DFT results

PbThN2 in R-3m
functional: r2SCAN+rVV10
volume of the conventional unit cell (hexagonal axes, Z = 3): 218.3 Å³

β-brass (CuZn)
functional: DFT-r2SCAN
volume of the conventional unit cell: 24.86 Å³
number of atoms in the cell: 2
volume per atom: 12.43 Å³

MgHf2Ti in P4/mmm, no. 123
functional: r2SCAN-L
volume of the conventional unit cell: 83.36 Å³
number of formula units Z: 1
volume per atom: 20.84 Å³

In3Ga in Pm-3m, no. 221
functional: DFT-PBEsol
volume of the conventional unit cell: 94.60 Å³
number of formula units Z: 1

InOF in R-3m, no. 166
functional: r2SCAN+rVV10
volume of the conventional unit cell (hexagonal axes, Z = 6): 210.4 Å³

GaS in R-3m, no. 166
functional: r2SCAN+D3(BJ)
volume of the conventional unit cell (hexagonal axes, 12 atoms): 258.1 Å³

TaNbO2I6 in Cm, no. 8
functional: rVV10
volume of the conventional unit cell: 626.5 Å³
number of formula units Z: 2

Sr2TaO3N in Immm
functional: DFT-HSE06
volume of the conventional unit cell (Z = 2): 204.7 Å³
volume per atom: 14.62 Å³

Cs2CoMn2S4 in C222, no. 21
functional: DFT-r2SCAN
volume of the conventional unit cell: 466.6 Å³
number of formula units Z: 2
volume per atom: 25.92 Å³

Zr2I3Br in Pmn21
functional: r2SCAN+rVV10
volume of the conventional unit cell: 369.6 Å³
number of formula units Z: 2

LaRh in P21/m, no. 11
functional: DFT-HSE06
volume of the conventional unit cell: 94.03 Å³
number of formula units Z: 2

PmCuOSe in P4/nmm, no. 129
functional: DFT-r2SCAN
volume of the conventional unit cell: 138.1 Å³
number of formula units Z: 2

CdHgZnSe3 in P3m1
functional: DFT-PBE
volume of the conventional unit cell: 168.0 Å³
number of formula units Z: 1

Sc2CrVO6 in R3
functional: r2SCAN+U
volume of the conventional unit cell (hexagonal axes, Z = 3): 321.3 Å³

NiPdSi in F-43m, no. 216
functional: PW91
volume of the conventional unit cell (Z = 4): 170.7 Å³

CaIn2As2 in P63/mmc, no. 194
functional: DFT-r2SCAN
volume of the conventional unit cell: 268.3 Å³
number of formula units Z: 2

Li2AgBiBr6 in C2, no. 5
functional: r2SCAN+rVV10
volume of the conventional unit cell (20 atoms): 540.8 Å³

ordered Sc0.25Al0.75N in Amm2, no. 38
functional: PET-MAD-S 1.6 (machine-learned potential)
volume of the conventional unit cell (16 atoms): 182.9 Å³

C15 CaPd2 in Fd-3m
functional: RPBE
volume of the conventional unit cell: 481.0 Å³
number of atoms in the cell: 24

YGa3N4 in Cmmm, no. 65
functional: DFT-PBE
volume of the conventional unit cell: 177.6 Å³
number of formula units Z: 2
volume per atom: 11.10 Å³

AuSn in I4/mmm, no. 139
functional: PET-MAD-S 1.6 (machine-learned potential)
volume of the conventional unit cell: 93.92 Å³
number of formula units Z: 2

GeZr3O8 in I4/mmm, no. 139
functional: MACE-MPA-0 (machine-learned potential)
volume of the conventional unit cell: 262.9 Å³
number of atoms in the cell: 24

Ba2LaPuO6 in P21/c, no. 14
functional: DFT-r2SCAN
volume of the conventional unit cell (Z = 2): 348.0 Å³

Pr3SiN3Se2 in R-3, no. 148
functional: DFT-r2SCAN
volume of the conventional unit cell (hexagonal axes): 3334 Å³
number of formula units Z: 18
volume per atom: 20.58 Å³